Calculated properties

Q: What does PBEsol on HSE06 bands + SOC give for tetragonal Al2PAs [P-4m2] (-1% (001) biaxial strain) (remark: doubtful)?
A: The μh (strain-plane average, 300 K) is 227.8 cm²/Vs and the out-of-plane hole mobility at 300 K (normal to the strain plane) is 170.7 cm²/Vs.